DFT results

magnesium mercury telluride Mg₂HgTe₃ (Cc, monoclinic) by r²SCAN → volume of the conventional unit cell (Z = 4) 823.7 Å³
ZrPt₂S₂Se₄ (P3m1, trigonal) by r²SCAN+D3(BJ) → conventional cell volume 194.2 Å³, number of atoms in the cell 9
barium manganese plutonium oxide Ba₃Mn₂PuO₉ (P3̄m1, trigonal) by r²SCAN+U → unit-cell volume (Z = 1) 206.4 Å³, volume per atom 13.76 Å³
Mg3(BO3)2 (Pnnm) by RPBE → unit-cell volume 218.0 Å³, number of atoms in the cell 22
Mg-Al compound MgAl₂ (P6̄2m, hexagonal) by r²SCAN → unit cell volume 172.6 Å³, number of formula units Z 3
yttrium palladium silicide Y₃Pd₂Si (Pnma, orthorhombic) by r²SCAN → volume of the conventional unit cell 540.7 Å³, number of atoms in the cell 24
Sr-Mg-Ni-Zn compound SrMgNiZn₂ (Imm2, orthorhombic) by r²SCAN → cell volume V 202.9 Å³, number of formula units Z 2
LaCrOS₂ (Pnma, orthorhombic) by r²SCAN+rVV10 → unit cell volume (Z = 4) 349.2 Å³, volume per atom 17.46 Å³
HfOS (P2₁3, cubic) by PET-MAD-S 1.6 (machine-learned potential) → volume of the unit cell (12 atoms) 182.7 Å³
Cs3HgBr6 (Cmc21) by r²SCAN+rVV10 → cell volume (40 atoms) 1636 Å³
yttrium scandium nitride YSc₂N₃ (P3̄m1, trigonal) by LDA → volume of the conventional unit cell (6 atoms) 71.53 Å³
titanium chromium nitride Ti₅CrN₆ (C2/m, monoclinic) by PET-OMat-S (machine-learned potential) (remark: not the ground state) → unit-cell volume (Z = 2) 226.6 Å³
iron cobalt silicide FeCoSi₄ (I422, tetragonal) by PBEsol → unit cell volume 142.6 Å³, number of atoms in the cell 12, volume per atom 11.89 Å³
cesium sulfide Cs₂S (P6₃/mmc, hexagonal) by HSE06+D3 → unit cell volume 253.7 Å³, number of formula units Z 2
FePt3Ni4 (Immm) by EAM (force field) → volume of the conventional unit cell (16 atoms) 193.3 Å³
lanthanum tin selenide La₂SnSe₄ (C2/m, monoclinic) by BLYP → cell volume V (14 atoms) 497.9 Å³, volume per atom 35.57 Å³
Ba-In-Ga compound Ba₂InGa₇ (P4̄m2, tetragonal) by r²SCAN → unit cell volume 232.7 Å³, number of formula units Z 1
magnesium tin oxide MgSn₂O₃ (P2₁/m, monoclinic) by PBEsol → conventional cell volume 211.9 Å³, number of formula units Z 2, volume per atom 17.66 Å³
ordered InP₀.₂As₀.₈ (I4̄m2, tetragonal) by PBE → volume of the unit cell (20 atoms) 579.5 Å³
Al₆P₅As (Pmm2, orthorhombic) by r²SCAN → volume of the unit cell 251.1 Å³, number of formula units Z 1
UPb₂TeO₈ (P2₁/c, monoclinic) by HSE06 → conventional cell volume (24 atoms) 362.3 Å³
MgZn2S3 (Cc) by r²SCAN → volume of the conventional unit cell (24 atoms) 493.7 Å³
Pd-Pt-Cu compound PdPt₂Cu (P4/mmm, tetragonal) by r²SCAN → cell volume (4 atoms) 57.25 Å³, volume per atom 14.31 Å³
BaMn2Sb2 (I4/mmm) by RPBE → unit-cell volume 285.3 Å³, number of atoms in the cell 10
Sc-Ir-Cd compound Sc₃Ir₂Cd₃ (P6̄2m, hexagonal) by r²SCAN → conventional cell volume 155.3 Å³, number of formula units Z 1
SnCdZn4O6 (R3) by LDA → unit-cell volume (hexagonal axes) 458.9 Å³, number of atoms in the cell 36, volume per atom 12.75 Å³
Si5Sn (I-4m2) by PET-MAD-S 1.6 (machine-learned potential) → cell volume V (12 atoms) 268.0 Å³
Zr₃Ti₆CN₂ (C2/m, monoclinic) by r²SCAN+SOC → volume of the unit cell 369.1 Å³, number of atoms in the cell 24
In₂SbTe (P4/mmm, tetragonal) by rSCAN → cell volume (Z = 1) 115.7 Å³, volume per atom 28.93 Å³
hafnium titanium cobalt antimonide Hf₃Ti₃CoSb₂ (P6̄2m, hexagonal) by HSE06 → unit cell volume 169.7 Å³, number of atoms in the cell 9
shandite (Ni₃Pb₂S₂) by LDA → unit-cell volume (hexagonal axes, 21 atoms) 347.2 Å³
strontium tantalum oxide SrTa₂O₆ (P3̄1m, trigonal) by PBEsol → unit cell volume (Z = 1) 128.4 Å³